Calculated properties

1. Zn4SSe3 (Pmm2): DFT-HSE06 volume of the conventional unit cell 178.6 Å³, number of formula units Z 1
2. CoCu3 (Cmmm): EAM (force field) unit cell volume 96.76 Å³, number of atoms in the cell 8